{"formula": "Pd4Mg3Al", "sg": "No. 123", "case": "33% unlike-species pairs, P4/mmm ordering", "xc": "HSE12s", "remark": "doubtful: it includes the strain energy of another functional's geometry", "energy relative to the Im-3m order [meV/atom]": -7.624}
{"formula": "Mg2Pd3Cu", "sg": "No. 164", "xc": "r²SCAN", "nearest neighbours (Mg–Pd) [Å]": 2.61, "nearest neighbours (Pd–Cu) [Å]": 2.67}
{"formula": "Sc11Nb3O24", "sg": "No. 1", "case": "Zr_Sc center, Wyckoff position 1a (0.18, 0.36, 0.88)", "xc": "r2SCAN with HSE06 band edges", "unpaired electrons (charge +1)": 0.00, "unpaired electrons (charge 0)": 1}
{"formula": "Y2CuZnAs2O2", "sg": "No. 115", "case": "T = 300 K", "xc": "r²SCAN", "remark": "metallic, and in good metals electrons carry most of the heat; the lattice part leaves out scattering by electrons, so may be too high", "lattice thermal conductivity [W/(m K)]": 4.2, "isotopically pure lattice thermal conductivity [W/(m K)]": 4.2, "lattice thermal conductivity in 100 nm grains [W/(m K)]": 3.3, "lattice thermal diffusivity [mm²/s]": 1.9, "isochoric heat capacity [MJ/(m³ K)]": 2.19, "heat capacity weighted anharmonic linewidth percent of frequency": 3.3}
{"formula": "Mg2Pb2SSe3", "sg": "P3m1", "xc": "rVV10", "calculated smallest direct gap [eV]": 1.418}
{"formula": "monoclinic zirconia", "sg": "No. 14", "case": "Al_Zr-Al_Zr complex", "xc": "HSE", "remark": "shallow levels aren't counted", "lowest stable charge [e]": -2}
{"formula": "RbCaInCl4", "sg": "No. 107", "xc": "r2SCAN+rVV10", "electron effective mass [electron masses]": 0.96}
{"formula": "ZnCN2(110)/GaSe(0001) [P6_3/mmc] heterostructure", "xc": "r2SCAN+rVV10 with HSE06 band edges", "valence offset (film less substrate) [eV]": -1.77, "conduction offset (film less substrate) [eV]": 1.36}
{"formula": "YZrCu2Ga2", "sg": "No. 187", "xc": "r²SCAN", "site moments (Y) [μB]": 0.14, "site moments (Zr) [μB]": 0.16, "site moments (Cu) [μB]": 0.03}
{"formula": "C24H20O4PRe", "sg": "No. 82", "xc": "r2SCAN+rVV10", "bulk modulus [GPa]": 14}
{"formula": "MnZrTe3", "sg": "No. 11", "xc": "r2SCAN+rVV10", "energy above hull [meV/atom]": 86, "cohesive energy [eV/atom]": 4.17, "density [g/cm³]": 6.58, "formation energy with spin-orbit coupling [eV/atom]": -0.767}
{"formula": "CaMg2MnSe4", "sg": "I4/mmm", "xc": "r²SCAN", "shear modulus [GPa]": 40.1, "Young's modulus [GPa]": 99.2, "Poisson ratio": 0.24, "density [g/cm³]": 4.36, "hydrostatic bulk modulus [GPa]": 62.5, "universal anisotropy index": 0.04}
{"formula": "TaMoCuAl8", "sg": "Cm", "case": "neutral Cu-on-Al antisite (next to 8 Al, 1 Mo and 3 Ta), 33-atom cell", "xc": "r2SCAN-L", "density of states within about 0.4 eV of the Fermi level [states/eV per atom]": 0.281}
{"formula": "Ta3MnIr4", "sg": "No. 65", "xc": "optPBE-vdW", "calculated band gap [eV]": 0.0}
{"formula": "Mn4Co4Ni4GeSi3", "sg": "No. 99", "case": "V_Co (q = 0) center, at the Co-rich extreme", "xc": "r²SCAN", "formation energy [eV]": 0.8}
{"formula": "orthorhombic BaTiO3(100) with a cubic CdS(100) overlayer, coincidence cell 3", "xc": "r2SCAN+rVV10", "work of separation [J/m²]": 1.07, "shortest distance across [Å]": 2.31, "interface dipole [eV]": -0.0557}
{"formula": "C22H12N2O2S", "sg": "P-1", "xc": "r2SCAN+rVV10 shifted to the HSE06 gap", "calculated onset above band gap [eV]": 0.02, "onset of direct absorption at 10 per μm [eV]": 2.12, "direct absorption at 589 nm [per μm]": 8.9, "efficiency of an ideal solar cell 0.5 μm thick by direct absorption [%]": 22.6}
{"formula": "YAg2CuF8", "sg": "P-1", "xc": "r2SCAN+U", "magnetic moment [μB per atom]": 0.0}
{"formula": "C16H24N6O6S2", "sg": "P-1", "xc": "r2SCAN+rVV10", "distance to the next valence band [eV]": 0.19}
{"formula": "Ta2S3", "sg": "No. 182", "xc": "r²SCAN", "energy above hull [meV/atom]": 0.0, "cohesive energy [eV/atom]": 6.17, "density [g/cm³]": 8.37, "formation energy with spin-orbit coupling [eV/atom]": -1.207}
{"formula": "MgFeGe", "sg": "No. 129", "xc": "r²SCAN", "density [g/cm³]": 5.28, "energy above competing phases [meV/atom]": 43, "cohesive energy [eV/atom]": 3.58, "states at Fermi level [per eV per atom]": 0.41}
{"formula": "TaNbRh2In", "sg": "No. 63", "xc": "DFT-LDA", "remark": "doubtful: it includes the strain energy of another functional's geometry", "energy of mixing from Ta2Rh2In and Nb2Rh2In in the I4/mmm structure [meV/atom]": 2.731}
{"formula": "Ni6BiSb", "sg": "No. 65", "xc": "HSE", "remark": "doubtful: it relaxed to a cell whose proportions differ from the given one's by over 8%", "lowest optical phonon at the zone centre (negative if imaginary) [cm⁻¹]": 14.96}
{"formula": "Al0.375Ga0.625P0.0625Sb0.9375/CdSe interface, (110) orientation, at the in-plane lattice constant of InAs", "xc": "HSE06 + spin-orbit coupling", "hole barrier from the first layer into the second [eV]": 1.320, "calculated first layer's gap [eV]": 1.073, "calculated second layer's gap [eV]": 1.382}
{"formula": "triclinic magnesium pyroborate", "case": "Be_B center, site multiplicity 2, Wyckoff letter i, coordinates 0.16, 0.12, 0.83", "xc": "r2SCAN with HSE06 band edges", "remark": "further charges may be stable", "unpaired electrons (charge 0)": 1, "unpaired electrons (charge -1)": 0.00}
{"formula": "Ba3GeO(010)/AlGaN2(100) [wurtzite (11-20)] heterostructure", "xc": "r2SCAN+rVV10 with HSE06 band edges", "valence offset (film less substrate) [eV]": 3.31, "conduction offset (film less substrate) [eV]": -0.50}
{"formula": "TiOI", "sg": "Pmmn", "xc": "r2SCAN+U+rVV10", "other spins edge below the valence band top [eV]": 0.32, "other spins edge above the conduction band bottom [eV]": 0.70}
{"formula": "Cd2ZnS3", "sg": "Imm2", "case": "neutral Cd vacancy, Cd-rich", "xc": "r2SCAN+rVV10", "formation energy [eV]": 4.3}
{"formula": "Sc4AsSe4", "sg": "No. 87", "xc": "GAM", "volume [Å³ per atom]": 23}
{"formula": "K3Na2ZnF9", "sg": "No. 164", "xc": "HSE", "calculated gap of one spin [eV]": 9.17}
{"formula": "La5Ir3Ga2", "sg": "No. 199", "xc": "r²SCAN", "absorption of a small sphere in water (400 to 700 nm) [μm²/μm³]": 12, "absorption of a small sphere in water (700 to 1350 nm) [μm²/μm³]": 6.3}
{"formula": "AgVWO6", "sg": "No. 163", "xc": "r²SCAN", "shear modulus [GPa]": 31.4, "Young's modulus [GPa]": 84.6, "Poisson ratio": 0.35, "density [g/cm³]": 6.68, "hydrostatic bulk modulus [GPa]": 71.1, "universal anisotropy index": 2.4}